DFT results

M-fergusonite TbNbO4 (temp. 600 K) was studied in DFT (r2SCAN), where its lattice thermal conductivity within one 100 nm grain (a) equals 2.4 W/(m K), its lattice thermal conductivity within one 100 nm grain (b) equals 2.0 W/(m K) and its lattice thermal conductivity within one 100 nm grain (c) equals 2.5 W/(m K).

IrTe2 [P-3m1] was studied in r²SCAN+rVV10, where its calculated layer band gap equals 0.00 eV.

Within DFT-PBEsol, La4O4TeS [Cmmm, orthorhombic] is found to have a longitudinal speed of sound in a polycrystal of 4.275 km/s, a transverse speed of sound in a polycrystal of 2.180 km/s and an elastic Debye temperature of 266.0 K.

Within hybrid DFT (HSE06), Pb2MgCdSn2Se6 [C2, monoclinic] (-1.5% biaxial strain in (010), no Poisson relaxation) is found to have a calculated smallest direct gap of 0.738 eV, an energy relative to the unstrained cell of 5.045 meV/atom and a mean in-plane stress, positive in tension of -2.044 GPa.

Within DFT-PBEsol, a neutral vacancy on the As sublattice (VAs) (site 2 of 3) in La8As5S3 [R-3m, rhombohedral] (supercell of 32 atoms) is found to have a density of states within about 0.4 eV of the Fermi level of 0.476 states/eV per atom.

Within r²SCAN+rVV10, YAtCl2 [C2/m] is found to have a hole density of states mass of 7.7 m_e, an effective density of valence states at 300 K of 5.3e+20 per cm³ and a distance to the next valence band of 0.12 eV.

K5OBr2Cl [Immm] was studied in r²SCAN+rVV10, where its nearest neighbours (K–O) equals 2.49 Å, its nearest neighbours (K–Br) equals 3.24 Å and its nearest neighbours (K–Cl) equals 3.59 Å.

Within hybrid DFT (HSE06), NaCo2(SeO4)2(OH)·H2O [Cm, monoclinic] is found to have a calculated band gap of 4.07 eV.

The (210) surface of Y3AlC3 [Pmma] (ending in Y3AlC3 over Y3AlC3) was studied in r²SCAN+rVV10, where its tensile surface stress averaged over directions equals 1.0 N/m.

a (001)-oriented AuAg surface [Pmma, orthorhombic] (slab thickness = 20.0 Å) was studied in DFT (r2SCAN), where its surface energy equals 0.91 J/m².

Within DFT (r2SCAN), CoVN2 [Pna21, orthorhombic] is found to have a magnetic moment of 0.50 μB per atom.

CrSnSe3 [R-3, rhombohedral] was studied in DFT (r2SCAN), where its formation energy equals -0.55 eV per atom.

Within r²SCAN+SOC, electrons in MgGa2TiO6 [R3, rhombohedral] is found to have a highest power factor over relaxation time (300 K) of 23 ×10¹⁰ W/(m K² s), a highest power factor over relaxation time (600 K) of 25 ×10¹⁰ W/(m K² s) and a highest power factor over relaxation time (900 K) of 22 ×10¹⁰ W/(m K² s).

Within r²SCAN shifted to the HSE06 gap, RbZn4As3 [R-3m, rhombohedral] is found to have a calculated onset above band gap of 0.80 eV, an onset of direct absorption at 10 per μm of 1.87 eV, a direct absorption at 589 nm of 27 per μm and an efficiency of an ideal solar cell 0.5 μm thick by direct absorption of 13.4 %.

Within hybrid DFT (HSE06), Cs3ThF7 [Cm, monoclinic] is found to have a calculated least direct gap of 7.83 eV, a calculated band gap with spin-orbit coupling of 7.61 eV and a calculated least direct gap with spin-orbit coupling of 7.61 eV.

Within DFT (r2SCAN), Sc3Pd12Sb [P4/mmm] is found to have a states at Fermi level with spin-orbit coupling of 0.37 per eV per atom.

Electrons in Ba2CuO2Br [R-3m, rhombohedral] was studied in HSE06+SOC, where its highest power factor over relaxation time (300 K) equals 13 ×10¹⁰ W/(m K² s), its highest power factor over relaxation time (600 K) equals 31 ×10¹⁰ W/(m K² s) and its highest power factor over relaxation time (900 K) equals 43 ×10¹⁰ W/(m K² s).

BaLaPd2Ga2 [P-3m1, trigonal] was studied in DFT (r2SCAN), where its width of hyperbolic range equals 0.00 eV and its mean interband ε2 from 800 to 2500 nm equals 37.

Within DFT (r2SCAN), Sr2Rh3PdGa4 [P-4m2, tetragonal] is found to have a quadrupole coupling size (Pd) of 153 MHz and a highest NQR line (Pd) of 46.0 MHz.

Sr3LaCo2Ta2O12 [Pm, monoclinic] was studied in r²SCAN+U, where its electrons per atom (filled shells, La 5d) equals 1.1, its band centre from the valence band top (filled shells, La 5d) equals -3.60 eV, its electrons per atom (filled shells, La 4f) equals 0.2, its band centre from the valence band top (filled shells, La 4f) equals -2.62 eV, its electrons per atom (filled shells, Co 3d) equals 7.0 and its band centre from the valence band top (filled shells, Co 3d) equals -3.90 eV.

Rb2AgTaSe4 [Fddd, orthorhombic] was studied in r²SCAN+rVV10, where its nearest neighbours (Ta–Se) equals 2.41 Å, its nearest neighbours (Ag–Se) equals 2.64 Å and its nearest neighbours (Rb–Se) equals 3.51 Å.

marokite (CaMn2O4) was studied in revPBE (remark: in its own antiferromagnetic order), where its magnetic moment equals 0.00 μB per atom.

Holes in zircon-type ScVO4 was studied in r²SCAN+SOC, where its Seebeck coefficient at 900 K (doping 1e+18 per cm³) equals 835 μV/K, its Seebeck coefficient at 900 K (doping 1e+19 per cm³) equals 637 μV/K, its Seebeck coefficient at 900 K (doping 1e+20 per cm³) equals 440 μV/K and its Seebeck coefficient at 900 K (doping 1e+21 per cm³) equals 250 μV/K.

Within DFT (r2SCAN), Pr2Co15Al2 [R-3m, rhombohedral] is found to have a volume of 13.3 Å³ per atom.